According to DFT-r2SCAN, FeAsP (No. 31) (remark: signs depend on the cell's orientation) has an electrons' part of the Pockels coefficient (r23) of -0.39 pm/V, an electrons' part of the Pockels coefficient (r33) of -0.23 pm/V, an electrons' part of the Pockels coefficient (r13) of -0.40 pm/V, an electrons' part of the Pockels coefficient (r42) of -0.36 pm/V and an electrons' part of the Pockels coefficient (r51) of -0.34 pm/V.